DFT results

1. Ir₅Ru₄V₄ (I4/m): PET-MAD-S 1.6 (machine-learned potential) unit cell volume (26 atoms) 358.7 Å³, volume per atom 13.80 Å³
2. Mn₂MoB₄ (Immm): PBEsol unit cell volume (14 atoms) 116.8 Å³